Compound  Space group  Method  Result
Cu₃SnTa₃O₁₁  R3̄c, No. 167  r2SCAN+U  conventional cell volume (hexagonal axes, 108 atoms) 1271 Å³
half-Heusler ZrRuSb  -  r2SCAN  conventional cell volume (Z = 4) 251.8 Å³
NbRuMo₂  Fm3̄m, No. 225  PBE  conventional cell volume 253.0 Å³; number of formula units Z 4
Cd₂SrS₃  Immm, No. 71  r2SCAN  conventional cell volume (12 atoms) 271.9 Å³
α-DyAl₃  -  r2SCAN  conventional cell volume 305.0 Å³; number of formula units Z 4; volume per atom 19.06 Å³
LaCuOS  P4/nmm  SevenNet-l3i5 (machine-learned potential)  conventional cell volume 136.0 Å³; number of atoms in the cell 8
SnSe₂  P6₃/mmc, No. 194  rVV10  conventional cell volume (6 atoms) 157.7 Å³
CsMgAgTe2  Cmme  r2SCAN  conventional cell volume 734.3 Å³; number of atoms in the cell 20
KBaPtAs  Pnma, No. 62  r2SCAN+rVV10  conventional cell volume (16 atoms) 427.2 Å³
La₂Cu₂SO₃  R3̄m, No. 166  PBEsol  conventional cell volume (hexagonal axes) 999.2 Å³; number of atoms in the cell 48
KHF₂  I4/mcm, No. 140  SevenNet-0 (machine-learned potential)  conventional cell volume (16 atoms) 226.6 Å³; volume per atom 14.16 Å³
CaB₂O₄  Pbcn, No. 60  r2SCAN+rVV10  conventional cell volume (28 atoms) 302.7 Å³
CaAgGe₂  P2₁/m, No. 11  r2SCAN  conventional cell volume 169.8 Å³; number of atoms in the cell 8
InYAlN3  P21  PET-OMat-S+D3(BJ) (machine-learned potential)  conventional cell volume (12 atoms) 170.7 Å³; volume per atom 14.23 Å³
PbSi₃C₄  R3m, No. 160  GFN1-xTB (tight binding)  conventional cell volume (hexagonal axes) 326.9 Å³; number of formula units Z 3
YCuIn  P63/mmc  PBEsol  conventional cell volume (Z = 2) 124.8 Å³